zincospiroffite (O₈Te₃Zn₂); r2SCAN+D3; high-frequency dielectric constant 4.13
CsHoSe₃Zn in Cmcm, no. 63; r2SCAN and r2SCAN+rVV10; high-frequency dielectric constant 5.07; ionic dielectric constant 5.34; optical refractive index 2.25; optical anisotropy Δn 0.306; normal-incidence reflectance below the band gap 0.148; electronic polarizability volume 24.1 Å³ per formula unit
Gd₂O₅Zr in Cmcm, no. 63; HSE06, on the structure from r2SCAN; high-frequency dielectric constant 3.54
LaO₆Y₃ in C2, no. 5; r2SCAN; high-frequency dielectric constant 3.83; ionic dielectric constant 10.2; optical refractive index 1.96; optical anisotropy Δn 0.005; normal-incidence reflectance below the band gap 0.105; electronic polarizability volume 18.3 Å³ per formula unit
monoclinic NbO₄Tm; r2SCAN; high-frequency dielectric constant 4.52; ionic dielectric constant 15.0; optical refractive index 2.13; optical anisotropy Δn 0.116; normal-incidence reflectance below the band gap 0.130; electronic polarizability volume 9.17 Å³ per formula unit
BBa₃O₁₂P₃ in Ibca, no. 73; PBE0; high-frequency dielectric constant 2.59; min ω_opt(Γ) 28 1/cm; frequency of the highest optical mode at the Γ point (LO–TO splitting included) 1210 1/cm
O₁₂P₃SnV₂ in C2, no. 5; HSE06; high-frequency dielectric constant 3.57; optical refractive index 1.89; optical anisotropy Δn 0.072; normal-incidence reflectance below the band gap 0.095; electronic polarizability volume 26.0 Å³ per formula unit
Bi₃O₇Ru in C222₁, no. 20; r2SCAN and PBEsol+U (remark: has imaginary modes); high-frequency dielectric constant 16.3; optical refractive index 4.04; optical anisotropy Δn 0.424; normal-incidence reflectance below the band gap 0.364; electronic polarizability volume 31.3 Å³ per formula unit; highest infrared-active longitudinal optical mode frequency 712 1/cm